DFT results

compound, symmetry, theory, remark, result
C₈H₇ClO₂Ru, P-1, PET-MAD-S 1.6+D3(BJ) (machine-learned potential), -, volume of the conventional unit cell (Z = 2) 436.3 Å³
RuNi₂Si₆, P-3m1, DFT (PBE), -, unit cell volume 125.8 Å³; number of formula units Z 1
C₁₆H₁₂O, P-1, r²SCAN+rVV10, -, unit-cell volume (Z = 2) 529.0 Å³
Tl₃FeF₅, Cmcm, r²SCAN+U, -, conventional cell volume (36 atoms) 706.7 Å³
La7Ni17, I-42m, DFT (r2SCAN), -, unit cell volume (Z = 2) 751.7 Å³; volume per atom 15.66 Å³
Ag3Cu3Sn2, Amm2, SevenNet-0 (machine-learned potential), -, volume of the unit cell (32 atoms) 543.6 Å³; volume per atom 16.99 Å³
SrAuAl₃, I4mm, PET-OMAD-S (machine-learned potential), -, volume of the unit cell (Z = 2) 209.7 Å³
fergusonite erbium niobate, -, DFT (r2SCAN), -, cell volume 288.0 Å³; number of formula units Z 4
MgHfPt₂Sb₂, P-4m2, r²SCAN+rVV10, -, unit cell volume 126.2 Å³; number of atoms in the cell 6
vacancy-ordered double perovskite cesium hexachlorotitanate, -, AM05, -, unit cell volume (36 atoms) 1160 Å³
Ba₂Ag₂Bi₂Se₅S, Pm, DFT (PBEsol), -, volume of the unit cell 331.5 Å³; number of atoms in the cell 12
IrNiGe₄, P4/mmm, hybrid DFT (HSE06), -, volume of the conventional unit cell (6 atoms) 96.69 Å³; volume per atom 16.11 Å³
IrAs, P6₃/mmc, DFT (PBE), -, unit cell volume (4 atoms) 67.64 Å³
SrMgSi, P6₃/mmc, DFT (LDA), -, volume of the conventional unit cell (6 atoms) 147.2 Å³; volume per atom 24.53 Å³
Cs₄BaAu₆, R-3c, DFT (r2SCAN), -, "unit cell volume (hexagonal axes, Z = 6) 2742 Å³; volume per atom 41.55 Å³"
Li₂AuF₅, Cmcm, PET-MAD-S 1.6 (machine-learned potential), -, volume of the conventional unit cell 448.5 Å³; number of formula units Z 4; volume per atom 14.02 Å³
La₂Mn₃Cu₉P₇, P-6, DFT (r2SCAN), -, volume of the unit cell (21 atoms) 310.6 Å³
RbAuI₃, C2/m, vdW-DF2, -, unit-cell volume 915.4 Å³; number of atoms in the cell 20; volume per atom 45.77 Å³
Sr₂HfSnO₆, P4/mmm, MACE-MPA-0+D3(BJ) (machine-learned potential), -, cell volume V (10 atoms) 137.5 Å³
SrCoHgGa2, P4/mmm, revTPSS, -, cell volume 105.1 Å³; number of atoms in the cell 5; volume per atom 21.02 Å³
Tm₂Co₇In₁₆, Cmmm, DFT (PBE), -, unit cell volume (Z = 2) 1012 Å³; volume per atom 20.25 Å³
In₂IBr, P-1, rVV10, -, cell volume 325.4 Å³; number of formula units Z 2
TaNb₂Au₆Al₃, Cmmm, hybrid DFT (HSE06), -, cell volume 399.3 Å³; number of atoms in the cell 24; volume per atom 16.64 Å³
Rb₃AsSe₄, I-43m, PET-OMAD-S (machine-learned potential), -, cell volume V (16 atoms) 546.4 Å³; volume per atom 34.15 Å³
LiH₃S₂, C2/m, MACE-MPA-0+D3(BJ) (machine-learned potential), doubtful: it relaxed to a cell whose proportions differ from the given one's by over 8%, unit cell volume (24 atoms) 373.9 Å³; volume per atom 15.58 Å³
Sc₂MoO₆, P4₂/mnm, r²SCAN+rVV10, -, unit cell volume (18 atoms) 208.8 Å³; volume per atom 11.60 Å³
ZnSi₃, P-6m2, DFT (PBEsol), -, unit cell volume (Z = 1) 57.33 Å³
VNbN₂, P-6m2, PET-OMAD-S (machine-learned potential), -, volume of the conventional unit cell 37.70 Å³; number of formula units Z 1
NaLiSc₄Au₂O₈, P-1, DFT (PBE), -, volume of the conventional unit cell (16 atoms) 223.9 Å³
Ba₃Ir₂O₉, R-3m, DFT (r2SCAN), -, unit cell volume (hexagonal axes) 587.2 Å³; number of atoms in the cell 42
antiperovskite La3InO, Pm-3m, DFT (r2SCAN), -, conventional cell volume (Z = 1) 131.3 Å³
Mg3Cu3As4, P-43m, PET-OMat-S (machine-learned potential), -, unit cell volume (Z = 1) 202.7 Å³